DFT results

When La3Mg3Ni2Ag in P-62m, hexagonal is calculated with r²SCAN, the volume of the conventional unit cell (Z = 1) is 211.0 Å³. We ran r²SCAN+rVV10 on Eu2SnBr6 in R-3m, rhombohedral and found that its volume of the conventional unit cell (hexagonal axes) is 939.3 Å³ and its number of atoms in the cell is 27. We ran PBE on InAsAlN3 in P2_1, monoclinic and found that its volume of the conventional unit cell is 163.8 Å³ and its number of formula units Z is 2. When Ti2NbSn in Cmcm, orthorhombic is calculated with MACE-MPA-0 (machine-learned potential), the volume of the conventional unit cell (Z = 4) is 287.7 Å³ and the volume per atom is 17.98 Å³. We ran r²SCAN on SrPbW2O8 in I-4, tetragonal and found that its volume of the conventional unit cell (Z = 2) is 358.4 Å³. We ran r²SCANh on Sr3PbH2 in Cmcm, orthorhombic and found that its volume of the conventional unit cell is 659.5 Å³, its number of formula units Z is 4 and its volume per atom is 27.48 Å³. We ran vdW-DF-cx on PoBiBr in P3m1, trigonal and found that its volume of the conventional unit cell (Z = 1) is 103.5 Å³. When Rb4Ge(P2S6)2 in C2/c, monoclinic is calculated with vdW-DF2, the volume of the conventional unit cell is 2478 Å³ and the number of atoms in the cell is 84. We ran PET-OMat-S (machine-learned potential) on Mg2SSe in P3m1 and found that its volume of the conventional unit cell is 99.84 Å³, its number of atoms in the cell is 4 and its volume per atom is 24.96 Å³. We ran PET-OMat-S (machine-learned potential) on Pd5Sn7 in I4mm and found that its volume of the conventional unit cell (24 atoms) is 521.4 Å³ and its volume per atom is 21.73 Å³. We ran PBEsol on Ta4InC2As in P-6m2, hexagonal and found that its volume of the conventional unit cell (Z = 1) is 117.1 Å³. We ran CHGNet 0.3.0 (machine-learned potential) on TeMoO6 in P4/mmm and found that its volume of the conventional unit cell is 113.6 Å³ and its number of formula units Z is 1.